Simulation summary

ScHf2Ge3 (space group Pnma) was studied in r2SCAN, where its average formation energy E_f for a vacancy set equals 1.70 eV. Within r2SCAN, Ba4Ag3Si20 (space group R3c) is found to have an average formation energy E_f for a vacancy set of 1.66 eV. Within PBEsol, LiY4AlSi2 (space group I4/mcm) is found to have an average formation energy E_f for a vacancy set of 2.10 eV. V3GaSi5 (space group P3121) was studied in r2SCAN, where its average formation energy E_f for a vacancy set equals 2.41 eV. Within r2SCAN, CoNi3Si4 (space group P21/m) is found to have an average formation energy E_f for a vacancy set of 1.58 eV. Within r2SCAN, LaNi (space group Cmcm) is found to have an average formation energy E_f for a vacancy set of 1.20 eV. Y2Re3Si5 (space group P4/mnc) was studied in r2SCAN, where its average formation energy E_f for a vacancy set equals 2.10 eV. Within r2SCAN, W3Al2GeSi3 (space group C2) is found to have an average formation energy E_f for a vacancy set of 2.12 eV. NdIr3Si2 (space group Imma) was studied in r2SCAN, where its average formation energy E_f for a vacancy set equals 1.88 eV. Within r2SCAN, V6TcRu (space group I4/mmm) is found to have an average formation energy E_f for a vacancy set of 3.40 eV.